Calculated properties

We ran HSE06 with spin-orbit coupling where it matters, averaged at 300 K, over all directions on InGaN2 in I-42d and found that its average effective mass of holes with the HSE06 hybrid functional is 0.94 m₀.
We ran HSE06 with spin-orbit coupling where it matters, averaged at 300 K, over all directions on Hg3V2O6 in P-1 (carriers: holes) and found that its average effective mass of holes with the HSE06 hybrid functional is 0.79 m₀.